Formula, Symmetry, Functional, Result
CuF6Tl, Fm-3m, DFT-r2SCAN, unit cell volume (Z = 4) 519.4 Å³
Al7Ti, Fm-3m, optB88-vdW, unit cell volume (32 atoms) 522.3 Å³; volume per atom 16.32 Å³
BNT (NaBiTi2O6), R3, DFT-r2SCAN, unit cell volume (hexagonal axes) 352.5 Å³; number of atoms in the cell 30; volume per atom 11.75 Å³
AlMo3TaZr3, R3, DFT-PBEsol, "volume of the conventional unit cell (hexagonal axes, 24 atoms) 427.7 Å³"
InRhTh, P-62m, DFT-r2SCAN, unit cell volume 203.3 Å³; number of formula units Z 3
ordered Ga0.5In0.5Sb, F-43m, PET-OMAD-S (machine-learned potential), unit-cell volume (64 atoms) 2021 Å³
D019 Ir3W, -, DFT-r2SCAN, unit-cell volume 116.2 Å³; number of formula units Z 2; volume per atom 14.53 Å³
CrMnCo2, I4/mmm, DFT-r2SCAN, cell volume V 96.16 Å³; number of formula units Z 2